| formula | symmetry | theory | calculated electronic energy gap Eg in the G0W0 approximation [eV] |
|---|---|---|---|
| ScAl3O6 | Pna21 | G₀W₀@r²SCAN | 8.47 |
| Ca(SCN)2 | C2/c | G₀W₀@r²SCAN | 6.06 |
| SrBe(PO4)F | P21/c | G₀W₀@r²SCAN | 9.73 |
| AlGeSbO6 | P42nm | G₀W₀@r²SCAN | 4.79 |